DFT results

| formula | symmetry | system | measured | functional | result |
|---|---|---|---|---|---|
| K2TaNbO6 | Imm2 | +2% biaxial strain in the (010) plane, other dimensions held | unstrained KTa0.5Nb0.5O3 (alloy): band gap 3.6 eV | HSE06 | theoretical bandgap energy 3.70 eV |
| 4H-Ge | - | -1.6% uniaxial deformation along [11-20] | - | HSE06 | average transverse strain 0.277 % |
| LaB12 | Fm-3m, no. 225 | - | - | r²SCAN | B0 157 GPa |
| orthorhombic perovskite SmScO3 | - | - | - | r²SCAN | largest ωLO among the polar modes 676 cm⁻¹ |
| rutile SnO2 | P4_2/mnm, no. 136 | point defect Pd_{Sn} | - | DD-RSH-CAM | transition level ε(-1/-2) measured from the VBM 3.75 eV; transition level ε(-1/-2) measured down from the CBM 0.40 eV |
| BaGe2As2 | P4_2mc, no. 105 | point defect Sn_{As} | - | r2SCAN+rVV10 with HSE06 band edges | luminescence band width at 300 K for capture of an electron by the defect with charge 0 0.19 eV |
| Zr2MoZn | P4/mmm | - | - | r²SCAN | minimum Zr–Mo interatomic distance 2.86 Å; minimum Zr–Zn interatomic distance 2.93 Å |
| PtGaTaO6 | P42nm | - | - | r²SCAN | frequency of the most intense Raman mode 630 cm⁻¹; percent of the area under the Raman spectrum due to the strongest band 22; scattering efficiency of the strongest Raman line 590 ×10⁻⁹ per cm per sr; Raman efficiency summed over all modes 2800 ×10⁻⁹ per cm per sr; Tr(ε∞)/3 6.05 |
| Cs2PbI4 | C2/m, no. 12 | - | - | r2SCAN shifted to the HSE06 gap+SOC | refractive index at 589 nm in a direction 13° from the a axis 2.22; principal index of refraction at λ = 589 nm with vibration direction 12° from c 2.27; refractive index for 589 nm light polarised parallel to the b-axis 2.35 |
| Ta2Mn3Co | R-3m, no. 166 | - | - | r²SCAN | logarithmic volume derivative of the magnetic moment 1.71; bulk modulus 184 GPa |
| β-MgMoO4 | C2/m | Fe on Mg's site, site 4i at 0.2 0 0.36 | - | r2SCAN with HSE06 band edges | transition level ε(+2/+1) measured down from the CBM 4.85 eV; transition level ε(+1/0) measured from the VBM 2.93 eV; donor ionization energy (+1/0) 2.27 eV; acceptor ionization energy (0/-1) 4.79 eV; transition level ε(0/-1) measured down from the CBM 0.40 eV |
| Ti5Sb3S | P63/mcm | - | - | r²SCAN | electric field gradient Vzz at Sb 17.9 ×10²¹ V/m²; Sb-site field-gradient asymmetry parameter 0.35; magnitude of e²qQ/h at the Sb site 234 MHz; highest pure quadrupole resonance frequency of antimony 68.7 MHz; electric field gradient Vzz at S -1.90 ×10²¹ V/m²; S-site field-gradient asymmetry parameter 0.00 |
| Hf6MnTe2 | P-62m | - | - | r²SCAN | mean-field ordering temperature 766 K; θCW 766 K; spin-wave bandwidth 336 meV |
| Cs4RbK3F8 | R-3m, no. 166 | - | - | r²SCAN | electric field gradient Vzz at Rb 4.23 ×10²¹ V/m²; Rb-site field-gradient asymmetry parameter 0.00; magnitude of e²qQ/h at the Rb site 13.7 MHz; highest pure quadrupole resonance frequency of rubidium 6.83 MHz; electric field gradient Vzz at K 1.36 ×10²¹ V/m²; K-site field-gradient asymmetry parameter 0.32 |
| Cu2MgSiS4 | I-42m | Cu vacancy, in the growth that favours it most | - | r2SCAN with HSE06 band edges | formation energy (charge 0, Fermi level at VBM) 1.38 eV; formation energy (charge -1, Fermi level at VBM) 1.60 eV |
| Zr3SnO8 | P-43m, no. 215 | - | - | r²SCAN | largest electro-optic tensor element rij 3.55 pm/V; largest EO figure of merit n³r 39.7 pm/V; largest electro-optic n³r normalised to the permittivity along the field 1.12 pm/V; refractive index 2.237 |
| KCu2H3S2O10 | C2/m | - | - | r²SCAN | enthalpy of formation -1.35 eV/atom |
| TbPt2Sn | P6_3/mmc, no. 194 | - | - | r²SCAN | C11 230 GPa; C12 132 GPa; C13 92.6 GPa; C33 196 GPa; C44 53.1 GPa |
| AgZn2InTe4 | I-42m, no. 121 | n-type conduction | - | HSE06+SOC | Seebeck coefficient (1e+18 cm⁻³ doping, 900 K) -366 μV K⁻¹; Seebeck coefficient (1e+19 cm⁻³ doping, 900 K) -186 μV K⁻¹; Seebeck coefficient (1e+20 cm⁻³ doping, 900 K) -98 μV K⁻¹ |
| Ca2MgBiSb | Cmc2_1, no. 36 | hole-type charge carriers | - | HSE06+SOC | Seebeck coefficient (1e+18 cm⁻³ doping, 900 K) 36 μV K⁻¹; Seebeck coefficient (1e+19 cm⁻³ doping, 900 K) 232 μV K⁻¹; Seebeck coefficient (1e+20 cm⁻³ doping, 900 K) 140 μV K⁻¹ |
| BaPdSbO6 | P312 | - | - | LDA | enthalpy of formation -1.72 eV/atom |
| KSrPSe4 | P2_1/m, no. 11 | - | - | HSE06 | theoretical smallest valence-to-conduction band separation at the same k-point 2.49 eV; theoretical E_gap with SO coupling 2.49 eV |
| Rb4IrO4 | C2/m, no. 12 | - | - | PBEsol | cell volume per atom 21.1 Å^3/atom |
| AgSnF6 | P-1, no. 2 | - | - | GW (G0W0@r2SCAN) | theoretical bandgap energy 3.80 eV |
| Ca3Mg2Pd3 | P6_3/mcm, no. 193 | - | - | r²SCAN | DOS at EF 0.40 per eV per atom |
| CuUO4 | P21/c | - | - | HSE06 | max. abs. magnetic moment per Cu atom (within atomic spheres) 0.74 Bohr magnetons |
| CdGeP2 chalcopyrite | - | -1% (110) biaxial strain | - | PBEsol | softest optical mode frequency at q = 0 (negative if unstable) 58.46 cm⁻¹ |
| Cs2PbGeCl6 | Fm-3m, no. 225 | - | - | r2SCAN+rVV10 | theoretical smallest valence-to-conduction band separation at the same k-point 1.57 eV; theoretical E_gap with SO coupling 0.78 eV |
| LaNi2Ga3 | P6/mmm, no. 191 | - | - | r²SCAN | magnitude of e²qQ/h at the Ni site 2.76 MHz; highest pure quadrupole resonance frequency of nickel 1.38 MHz; electric field gradient Vzz at Ga -6.78 ×10²¹ V/m²; Ga-site field-gradient asymmetry parameter 0.07; magnitude of e²qQ/h at the Ga site 28.0 MHz; highest pure quadrupole resonance frequency of gallium 14.0 MHz |
| MoCoP2 | Pnma, no. 62 | - | - | r²SCAN | unscreened plasma frequency 2.80 eV; vF,rms 3.90 ×10⁵ m/s; electrical resistivity times electron MFP 26.9 ×10⁻¹⁶ Ω m²; minimum plasma frequency 2.30 eV; largest intraband plasma frequency 3.47 eV; resistivity–mean free path product along the best axis 18.8 ×10⁻¹⁶ Ω m² |
| BaAgTeF | P4/nmm, no. 129 | - | - | G0W0 with spin-orbit coupling | theoretical bandgap energy 2.61 eV |
| zinc-blende CdS | F-43m, no. 216 | hole-type charge carriers | - | HSE06+SOC | peak relaxation-time-normalized power factor at 300 K 16 ×10¹⁰ W/(m K² s); peak relaxation-time-normalized power factor at 600 K 47 ×10¹⁰ W/(m K² s); peak relaxation-time-normalized power factor at 900 K 83 ×10¹⁰ W/(m K² s) |